Calculated properties

Compound, Space group, System, Theory, Net moment [μB per atom]
orthorhombic Bi3PtO7, No. 20, -, r2SCAN meta-GGA, 0.0
rhombohedral Ti3Nb3Sn2, No. 155, -, r2SCAN meta-GGA, 0.2
trigonal BaBi2O6, No. 162, -, r2SCAN+rVV10, 0.0
monoclinic AgCu2PdCl8, No. 10, -, r2SCAN+rVV10, 0.0
Cr4InGeC2, P-6m2, -, r2SCAN meta-GGA, 0.0
rhombohedral NaInNb(PO4)3, No. 161, -, r2SCAN meta-GGA, 0.0
Heusler LiNi2Sn, -, -, r2SCAN meta-GGA, 0.0
monoclinic Th2Rh2Pt4Ga, No. 12, -, r2SCAN meta-GGA, 0.0
tetragonal WAgPtNi, No. 119, on the lattice of WRhPtNi, DFT (PBEsol), 0.0
orthorhombic MnNi2Ge3, No. 62, -, r2SCAN meta-GGA, 0.0
Ti2Si2O7, C2/m, on the lattice of Sc2Si2O7, MVS, 0.2
rhombohedral BiGeTe3, No. 148, -, r2SCAN+D4, 0.0
hexagonal TaFeGe, No. 186, -, HSE06 hybrid DFT, 0.6
orthorhombic InCrFBrCl, No. 25, 2 + 2 superlattice, r2SCAN meta-GGA, 0.8
Mn6SiGeC2, I-42m, +3% biaxial strain in the (001) plane, BEEF-vdW, 1.3
ZrCu5, F-43m, -, r2SCAN meta-GGA, 0.0